Simulation summary

With DFT-r2SCAN, we obtain for SrEu₂UO₆ (space group P2₁/c, monoclinic) a unit cell volume (Z = 2) of 316.6 Å³.
With DFT-PBEsol, we obtain for In₂GaAlS₄ (space group I4̄, tetragonal) a volume of the conventional unit cell (16 atoms) of 376.0 Å³ and a volume per atom of 23.50 Å³.
Calculations on chalcopyrite silver indium disulfide with DFT-HSE06 yield a conventional cell volume (Z = 4) of 397.1 Å³.
Calculations on TiGe (space group P6₃/mmc, hexagonal) with DFT-PBE yield a cell volume of 86.68 Å³ and a number of formula units Z of 2.
Calculations on Ti₇In (space group P6̄m2, hexagonal) with DFT-r2SCAN yield a cell volume V (8 atoms) of 141.8 Å³.
Calculations on Au₄InGe (space group P6̄m2, hexagonal) with DFT-PBE yield a volume of the unit cell of 115.6 Å³, a number of formula units Z of 1 and a volume per atom of 19.26 Å³.
Calculations on fluorite-type cobaltous fluoride with DFT-HSE06 yield a unit cell volume (Z = 4) of 124.6 Å³.
Calculations on TaNb₂V₃N₆ (space group P6̄, hexagonal) with DFT-PBEsol yield a cell volume (Z = 1) of 123.8 Å³ and a volume per atom of 10.31 Å³.
Calculations on Al₃As₂Sb (space group P31m, trigonal) with DFT-r2SCAN yield a cell volume (Z = 2) of 299.4 Å³ and a volume per atom of 24.95 Å³.
With DFT-r2SCAN, we obtain for LiNbO3-type nickel titanium trioxide a conventional cell volume (hexagonal axes, 30 atoms) of 300.2 Å³ and a volume per atom of 10.01 Å³.
Calculations on Ta₄Re (space group R3̄m, rhombohedral) with MACE-MPA-0 (machine-learned potential) yield a unit cell volume (hexagonal axes) of 259.8 Å³ and a number of atoms in the cell of 15.
With DFT-r2SCAN, we obtain for Pd₂C (space group C2/m, monoclinic) a volume of the unit cell of 1894 Å³ and a number of formula units Z of 48.